Simulation summary

## ordered InP₀.₂As₀.₈ (I4/mmm), (100) face, film thickness 4.0 Å
WC results
remark: doubtful: it includes the strain energy of another functional's geometry
E_surf: 0.54 J/m^2

## L21 Pd₂HfAl, (211) face
DFT-r2SCAN results
remark: perhaps lowered by a distortion
E_surf: 1.78 J/m^2

## ThP₂ (Pnma), (101) face, ThP termination above P
DFT-r2SCAN results
E_surf: 1.09 J/m^2

## CoCu₅Al₄ (C2/m), (010) face, film thickness 5.9 Å
DFT-HSE06 results
remark: doubtful: it includes the strain energy of another functional's geometry
E_surf: 1.41 J/m^2

## Rb₂PdF₃Br (Amm2), (110) face, film thickness 3.6 Å
DFT-r2SCAN results
remark: doubtful: the cells may differ in a second way, such as a distortion that only some of them made, so their differences needn't come from the stated change
E_surf: 0.18 J/m^2

## V₆WO₁₂ (R-3), (11-20) face, film thickness 8.9 Å
DFT-PBEsol results
E_surf: 0.97 J/m^2

## KCoN (P21/c), (021) surface
DFT-r2SCAN results
remark: may be polar
E_surf: 0.44 J/m^2

## Sc₃GeS₂ (Immm), (011) face, a half-occupied layer of Sc termination above S, Sc and Ge
DFT-r2SCAN results
E_surf: 1.26 J/m^2

## Fe3CoAl4 (P4/mmm), (113) surface
DFT-r2SCAN results
E_surf: 2.27 J/m^2

## Ag₂HgSiTe₂S₂ (C2), (101) face
r2SCAN+rVV10 results
E_surf: 0.40 J/m^2

## FeCrO₃ (R3c), (11-23) face
DFT-r2SCAN results
E_surf: 1.74 J/m^2

## CaYGaSe₄ (Pnma), (100) face
r2SCAN+rVV10 results
E_surf: 0.62 J/m^2

## ilmenite AgSbO3 (R-3), (0001) surface, ending in Ag over 3 O
DFT-r2SCAN results
E_surf: 0.31 J/m^2

## Mg₂Ir₃Sb (P-3m1), (10-11) face
DFT-r2SCAN results
E_surf: 1.52 J/m^2

## WMn₂Ga (Fm-3m), (110) face, film thickness 6.2 Å
DFT-PBEsol results
E_surf: 2.62 J/m^2

## ThPt₃ (Pm-3m), (110) face
DFT-r2SCAN results
E_surf: 1.57 J/m^2